| Compound | Symmetry | Method | Remark | Result |
|---|---|---|---|---|
| trigonal Bi₂Te | P3̄m1 | PBE | - | cell volume V 326.1 Å³; number of formula units Z 3 |
| monoclinic KBi(CO₃)₂ | C2/c | HSE06 | - | cell volume V (Z = 4) 572.4 Å³ |
| orthorhombic Hf₃GeO₈ | Amm2 | PET-OMat-S (machine-learned potential) | - | cell volume V 267.9 Å³; number of formula units Z 2 |
| rhombohedral CsTlTi₄V₆O₂₄ | R3̄ | r2SCAN+U | - | cell volume V (hexagonal axes) 1644 Å³; number of formula units Z 3 |
| hexagonal ZnAl₂PbO₆ | P6̄m2 | SevenNet-l3i5 (machine-learned potential) | - | cell volume V 119.1 Å³; number of formula units Z 1 |
| β-Co | - | PBE | doubtful | cell volume V (4 atoms) 41.44 Å³; volume per atom 10.36 Å³ |
| orthorhombic Y₂ScRh₃Ni₃In₃ | Imm2 | PET-OMAD-S (machine-learned potential) | - | cell volume V 398.8 Å³; number of formula units Z 2; volume per atom 16.62 Å³ |
| cubic ZrPt₂In | Fm3̄m | mBEEF | - | cell volume V 283.3 Å³; number of formula units Z 4; volume per atom 17.71 Å³ |